Calculated properties

* Sc6Cu4AlIn (space group I4/mmm): HSE06 cell volume V 446.5 Å³, number of formula units Z 2, volume per atom 18.60 Å³
* Y2MnRh3 (space group R-3m): r2SCAN unit cell volume (hexagonal axes) 320.2 Å³, number of formula units Z 3, volume per atom 17.79 Å³
* HgCd3S4 (space group P-4m2): PET-OMAD-S (machine-learned potential) volume of the unit cell 199.0 Å³, number of atoms in the cell 8
* Pd5GaSe (space group P4/mmm): r2SCAN volume of the unit cell (Z = 1) 110.8 Å³, volume per atom 15.83 Å³
* WMo5 (space group C2/m): PBEsol conventional cell volume (Z = 2) 184.9 Å³, volume per atom 15.41 Å³
* Au4ZnGe (space group Fddd): SevenNet-l3i5 (machine-learned potential) (remark: doubtful: it relaxed to a cell whose proportions differ from the given one's by over 8%) volume of the conventional unit cell 909.9 Å³, number of atoms in the cell 48
* MgZn4S2Se3 (space group R3m): vdW-DF3-opt1 volume of the unit cell (hexagonal axes, 30 atoms) 655.1 Å³
* Pd3Cu3Sn2 (space group Pmmm): r2SCAN volume of the unit cell 120.2 Å³, number of formula units Z 1, volume per atom 15.03 Å³
* Sc3InN4 (space group Cmmm): PBEsol volume of the unit cell (16 atoms) 184.1 Å³
* Ga5As4P (space group Imm2): SCAN+rVV10 cell volume V (20 atoms) 440.4 Å³, volume per atom 22.02 Å³
* Fe2MnPt2Ni (space group P4mm): r2SCAN (remark: not the ground state) unit cell volume 80.42 Å³, number of atoms in the cell 6
* Zr10Cu4InGa (space group Cmmm): PBEsol cell volume 597.5 Å³, number of formula units Z 2
* cadmium selenide (space group Cmc2_1): PBE unit cell volume (Z = 4) 236.7 Å³, volume per atom 29.58 Å³
* alpha-magnesium hydride: r²SCAN+rVV10 volume of the conventional unit cell (6 atoms) 59.94 Å³
* TaPdCu4 (space group F-43m): EAM (force field) volume of the conventional unit cell (Z = 4) 315.4 Å³
* CuSi2 (space group Cmcm): r2SCAN unit cell volume 2621 Å³, number of formula units Z 52, volume per atom 16.80 Å³
* La2LuAlO6 (space group P4/mmm): MACE-MPA-0 (machine-learned potential) cell volume V (10 atoms) 130.5 Å³
* TiVS3 (space group P2_1/m): r2SCAN cell volume V 175.6 Å³, number of formula units Z 2
* Mn3AsO4F3 (space group R3): PBE+U unit-cell volume (hexagonal axes) 639.9 Å³, number of formula units Z 3, volume per atom 19.39 Å³
* trirutile magnesium tantalate: SevenNet-l3i5 (machine-learned potential) unit cell volume 211.7 Å³, number of formula units Z 2
* Ba2SrSc2WO9 (space group P-3m1): HSE06 unit-cell volume (15 atoms) 205.1 Å³
* In2Al8P5Sb5 (space group Cm): PBE unit cell volume 1046 Å³, number of formula units Z 2
* TiAsS (space group Immm): PBE unit cell volume 203.2 Å³, number of formula units Z 4
* MnPtTe2 (space group Pmma): r2SCAN (remark: doubtful: it relaxed to a cell whose proportions differ from the given one's by over 8%) unit-cell volume 182.5 Å³, number of atoms in the cell 8